First-principles data

VNi (Pm$\bar{3}$m)
functional: DFT (LDA)
remark: doubtful
unit cell volume (Z = 1): 23.01 Å³
volume per atom: 11.51 Å³

Sc$_{3}$P$_{2}$S (Immm)
functional: DFT-PBEsol
unit cell volume (12 atoms): 213.0 Å³

YMgHf$_{2}$N$_{4}$ (Imma)
functional: DFT-r2SCAN
unit cell volume: 387.8 Å³
number of atoms in the cell: 32
volume per atom: 12.12 Å³

ordered Cs$_{0.5}$Na$_{0.5}$AlBr$_{4}$ (R$\bar{3}$)
functional: r2SCAN+rVV10
unit cell volume (hexagonal axes, 36 atoms): 1160 Å³

Na$_{2}$NbAsO$_{6}$ (R32)
functional: DFT-PBE
unit cell volume (hexagonal axes): 454.4 Å³
number of formula units Z: 3
volume per atom: 15.15 Å³

ordered InP$_{0.2}$As$_{0.2}$Sb$_{0.6}$ (R3m)
functional: DFT-PBEsol
unit cell volume (hexagonal axes, 30 atoms): 943.0 Å³

LiGaO$_{2}$ (lithium gallate) (P6$_{3}$/mmc)
functional: DFT-PBE
unit cell volume (Z = 2): 89.61 Å³

SrRu$_{2}$Ga$_{5}$ (Immm)
functional: DFT-PBEsol
unit cell volume (Z = 2): 290.8 Å³
volume per atom: 18.17 Å³